PBE gives Fe₂TeSO₈F₂ (C2, #5) (remark: not the ground state) a magnetic moment of 10.00 μB/formula unit. PBE predicts that Sc₆Co₇Al₁₆ (Fm-3m, #225) has a magnetic moment of 0.00 μB/formula unit. r2SCAN predicts that Fe₄NiPt₂ (I4/mmm, #139) has a magnetic moment of 13.66 μB/formula unit. r2SCAN+rVV10 gives CsInS₂ (R-3m, #166) a magnetic moment of 0.00 μB/formula unit. r2SCAN+U gives K₃CoFeO₅ (P1, #1) a magnetic moment of 0.00 μB/formula unit. HSE06 gives CdV2O4 (Cmcm) (remark: not the ground state; doubtful: it relaxed to a cell whose proportions differ from the given one's by over 8%) a magnetic moment of 4.00 μB/formula unit. vdW-DF2 gives Ni₁₃CoIr₂ (P4/mmm, #123) (remark: another spin order may be lower) a magnetic moment of 7.68 μB/formula unit. r2SCAN gives Fe4Zn (Fmmm) a magnetic moment of 10.55 μB/formula unit. r2SCAN predicts that BaRhBi₃ (I4mm, #107) has a magnetic moment of 0.00 μB/formula unit. r2SCAN gives MnAsSe (Pmn2₁, #31) a magnetic moment of 0.00 μB/formula unit. r2SCAN predicts that Ti4MoBeTe2 (I4/mcm) has a magnetic moment of 0.00 μB/formula unit. r2SCAN gives Rb₂CaFe(CN)₆ (Fm-3m, #225) a magnetic moment of 0.00 μB/formula unit. r2SCAN gives BaY2SnSe6 (Pnnm) a magnetic moment of 0.00 μB/formula unit. PBEsol predicts that SrNiCuGe (R3m, #160) has a magnetic moment of 0.00 μB/formula unit. PBEsol+SOC gives Nd2AlNO3 (I4mm) (remark: other calculations of this phase find no net moment) a magnetic moment of 5.91 μB/formula unit. r2SCAN+rVV10 gives Pb₂Bi₇Se (R3m, #160) a magnetic moment of 0.00 μB/formula unit.